Computed values

orthorhombic gallium sesquiselenide | r2SCAN+rVV10 and r2SCAN | maximum longitudinal piezoelectric stress coefficient 0.22 C/m2 | maximum d33 over all directions 3.3 pC/N | maximum piezoelectric strain constant in shear 7.4 pC/N | magnitude of the hydrostatic piezoelectric coefficient dh 2.0 pC/N | longitudinal g_max 38.9 mV m/N | maximum k_t² 0.7 %